Crystal	Space group	Method	Result
Sc2Pt4Cu2B	I4/mmm	HSE06	unit cell volume (18 atoms) 263.5 Å³
zinc-blende BP	F-43m	PBE	unit cell volume 93.62 Å³; number of atoms in the cell 8; volume per atom 11.70 Å³
YIn2N3	Immm	r2SCAN	unit cell volume 160.2 Å³; number of atoms in the cell 12
Cu3ZnO4	P-43m	PBEsol	unit cell volume (Z = 1) 89.92 Å³; volume per atom 11.24 Å³
K2TaNbO6	Fm-3m	PBEsol	unit cell volume 506.7 Å³; number of atoms in the cell 40; volume per atom 12.67 Å³
Ba3FeNb2O9	P-3m1	r²SCAN+U	unit cell volume (15 atoms) 207.9 Å³; volume per atom 13.86 Å³
YAgPb2S4	P2/m	PET-OMat-S (machine-learned potential)	unit cell volume 193.9 Å³; number of atoms in the cell 8; volume per atom 24.23 Å³
K3Ba6SbAs2O3	C2/m	PBEsol	unit cell volume 854.8 Å³; number of atoms in the cell 30; volume per atom 28.49 Å³
α-Ta2C	P-3m1	r2SCAN	unit cell volume 41.41 Å³; number of formula units Z 1; volume per atom 13.80 Å³
Fe2CuAuP2	Cm	r²SCAN+rVV10	unit cell volume (Z = 8) 610.6 Å³
TiCo2Ge	P42/mmc	r2SCAN	unit cell volume (Z = 4) 200.3 Å³; volume per atom 12.52 Å³
Ca2LaYSe4	P2/m	r²SCAN+rVV10	unit cell volume (8 atoms) 205.5 Å³